Ti12Rh8Au5 (#139) by r²SCAN → D_calc 10.14 g/cm³, cohesive energy (E_coh) 5.33 eV atom⁻¹, total density of states (TDOS) at EF 0.73 per eV per atom
Cu2ZnSiTe4 (I-4) by r2SCAN+rVV10 → D_calc 5.80 g/cm³, cohesive energy (E_coh) 3.31 eV atom⁻¹; vs experiment: Cu2ZnSiTe4 (stannite, I-42m): density = 5.77 g/cm³ (300 K, X-ray)
a-(TiO2)0.6(Lu2O3)0.25(ZrO2)0.15 by r2SCAN+rVV10 (remark: a learned potential made the glass) → material density 6.422 g/cm³, Young's modulus (Y) 117.822 GPa, cation coordination number (mean) 6.085, average bond distance 2.101 Å, formation energy per atom -3.554 eV atom⁻¹
Sc2Rh3In (#164) by r²SCAN → D_calc 8.67 g/cm³, energy relative to competing phases 8 meV per atom, cohesive energy (E_coh) 5.43 eV atom⁻¹, total density of states (TDOS) at EF 0.19 per eV per atom
Cu3AgCd2Si2S4Te4 (#5) by HSE → D_calc 5.178 g/cm³, average nearest-neighbor distance ⟨dNN⟩ 2.373 Å, length of lattice vector a 8.433 Å, unit-cell parameter b 11.25 Å, c-axis lattice parameter 8.237 Å, interaxial angle β in the conventional cell 90.74 °
MnFeF6 (#15) by r2SCAN+U → D_calc 3.71 g/cm³, energy relative to competing phases 15 meV per atom
CaPdCl6 (#166) by r2SCAN+D3(BJ) → D_calc 2.663 g/cm³, average nearest-neighbor distance ⟨dNN⟩ 2.383 Å, c-axis lattice parameter 6.791 Å, Ca-site bond length averaged over the 6 nearest neighbours 2.766 Å
WBO4 (#82) by r²SCAN → D_calc 4.552 g/cm³, average nearest-neighbor distance ⟨dNN⟩ 1.521 Å, length of lattice vector a 5.527 Å, c-axis lattice parameter 6.178 Å, W-site bond length averaged over the 4 nearest neighbours 1.830 Å
bismuth dioxide (#15) by r²SCAN → D_calc 9.34 g/cm³, energy relative to competing phases -1 meV per atom, cohesive energy (E_coh) 3.75 eV atom⁻¹
Zn2Ga3RhO8 (#166) by r²SCAN → D_calc 6.45 g/cm³, energy relative to competing phases -11 meV per atom, cohesive energy (E_coh) 4.64 eV atom⁻¹
InV7O18 (#5) by r2SCAN+U → D_calc 2.28 g/cm³, energy relative to competing phases 39 meV per atom
ScB3N4 (P-43m) by GGA-PBEsol → D_calc 3.578 g/cm³, average nearest-neighbor distance ⟨dNN⟩ 1.689 Å, length of lattice vector a 3.956 Å, Sc-site bond length averaged over the 4 nearest neighbours 1.923 Å